With r2SCAN, we obtain for Mg2RhZn6 [P42/mnm, No. 136] a N_4d(EF) of Rh in states/(eV·Rh atom) of 0.34 and a N_3d(EF) of Zn in states/(eV·Zn atom) of 0.005.
With r2SCAN, we obtain for Sc3CuZn2 [P4/mmm, No. 123] a shear modulus of 47.7 GPa, a Young's modulus (Y) of 121 GPa, a Poisson's ratio σ of 0.27, a volumetric mass density of 5.07 g/cc, a bulk modulus B of 86.7 GPa and a universal elastic anisotropy index of 0.94.
Calculations on Rb3AuPb4 [Pmmn, No. 59] with r²SCAN+rVV10 yield a shear modulus of 8 GPa and a Young's modulus (Y) of 20 GPa.
Calculations on Sc2PtAl [P4/mmm, No. 123] with r2SCAN yield an atomic volume of 18.4 A^3/atom.
Calculations on Ba3Rh7In2 [R-3m, No. 166] with r2SCAN yield a volume-normalized absorption cross section of a small nanosphere in water (400–700 nm) of 18 μm²/μm³ and a volume-normalized absorption cross section of a small nanosphere in water (700–1350 nm) of 4.2 μm²/μm³.
Calculations on B3AlP3As [Pmm2, No. 25] with LDA yield a lowest ω_opt(Γ) (< 0 if imaginary) of 104.0 cm^-1.
With r²SCAN+rVV10, we obtain for BaIrBi2 [Cmcm, No. 63] a Drude plasma frequency of 2.99 eV, a r.m.s. Fermi speed of 4.64 ×10⁵ m/s, a ρ0 × λ of 29.5 ×10⁻¹⁶ Ω m², a minimum plasma frequency of 1.81 eV, a maximum Drude plasma frequency of 3.89 eV and a resistivity scaling figure of merit ρλ for the best axis of 19.5 ×10⁻¹⁶ Ω m².
Calculations on Cu3WO5 [Aem2, No. 39] with r²SCAN+U yield a volumetric mass density of 6.31 g/cc and an E_hull (compound itself excluded from the hull) of 78 meV/atom.
With r²SCAN+rVV10, we obtain for La4SnSbO [Cmcm] a calculated band gap including spin-orbit coupling of 0.00 eV.
Calculations on Bi12RuO20 [I23, No. 197] with r2SCAN yield an E(VB) − E(VB−1) of 0.00 eV.
Calculations on PtCu2AuZn4 [Pmm2, No. 25] with r2SCAN yield a volume-normalized absorption cross section of a small nanosphere in water (400–700 nm) of 27 μm²/μm³ and a volume-normalized absorption cross section of a small nanosphere in water (700–1350 nm) of 1.7 μm²/μm³.
With r²SCAN+rVV10, we obtain for C4H4BrCuO4PS [P21/c, No. 14] a calculated lowest direct bandgap of 1.71 eV.